Mo2V3TiC3 (space group P3m1, No. 156) by MACE-MPA-0 (machine-learned potential) => cell volume 106.6 Å³, number of formula units Z 1
bismuth antimonide (space group R3m, No. 160) by BEEF-vdW => cell volume (hexagonal axes, Z = 3) 217.0 Å³
Lu2AsPO8 (space group I-4m2, No. 119) by SevenNet-0+D3(BJ) (machine-learned potential) => cell volume (Z = 2) 288.3 Å³
Sn2SSe (space group Pmn2_1, No. 31) by rev-vdW-DF2 => cell volume 207.7 Å³, number of formula units Z 2, volume per atom 25.97 Å³
MoSnInO6 (space group P4_2nm, No. 102) by r²SCAN+U => cell volume (18 atoms) 216.7 Å³
Ni3PdCo3Fe7 (space group P4mm, No. 99) by DFT-PBEsol => cell volume (14 atoms) 157.2 Å³
CoTi2 (space group I4/mcm, No. 140) by hybrid DFT (HSE06) => cell volume 175.7 Å³, number of formula units Z 4, volume per atom 14.64 Å³
SnN (space group Fm-3m, No. 225) by MACE-MPA-0 (machine-learned potential) => cell volume 118.1 Å³, number of formula units Z 4, volume per atom 14.76 Å³
Ge2SbGaSe5 (space group P3m1, No. 156) by DFT (LDA) => cell volume 199.0 Å³, number of formula units Z 1
CaPb3 (space group Pm-3m) by DFT-PBEsol => cell volume 115.2 Å³, number of formula units Z 1
tetragonal FeTe (space group P4/nmm) by PBE+D3(BJ) => cell volume (Z = 2) 81.54 Å³
corundum-type Ta2Mg4O9 by hybrid DFT (HSE06) => cell volume (Z = 2) 322.8 Å³
InYS3 (space group P2_12_12_1, No. 19) by DFT (r2SCAN) => cell volume (20 atoms) 442.2 Å³
SnAg (space group R-3m, No. 166) by DFT-PBEsol => cell volume (hexagonal axes, 6 atoms) 126.6 Å³
InBa2BSe5 (space group Pmc2_1, No. 26) by DFT-PBE => cell volume (Z = 2) 555.8 Å³
CaFeAl9 (space group P63/mmc) by DFT (r2SCAN) => cell volume (Z = 2) 384.6 Å³
Y3Sc4N7 (space group C2/m, No. 12) by DFT-PBEsol => cell volume (28 atoms) 351.1 Å³, volume per atom 12.54 Å³
Zn4MgTe5 (space group R3m, No. 160) by PBE+D3 => cell volume (hexagonal axes) 904.1 Å³, number of formula units Z 3
SnPtCoMn (space group P4/nmm, No. 129) by DFT (r2SCAN) => cell volume 120.1 Å³, number of formula units Z 2
ZnZr8 (space group I4/mmm, No. 139) by DFT (r2SCAN) => cell volume 399.4 Å³, number of formula units Z 2, volume per atom 22.19 Å³
WGaScO6 (space group C2/c, No. 15) by DFT (r2SCAN) => cell volume 814.3 Å³, number of formula units Z 8
YMo2B6 (space group P6/mmm) by r²SCAN+rVV10 => cell volume 86.56 Å³, number of atoms in the cell 9, volume per atom 9.618 Å³
Al2ScYO6 (space group R32, No. 155) by DFT-PBE => cell volume (hexagonal axes, Z = 3) 301.4 Å³
SrTe2O6 (space group R3, No. 146) by HSE06+D3 => cell volume (hexagonal axes, 27 atoms) 407.0 Å³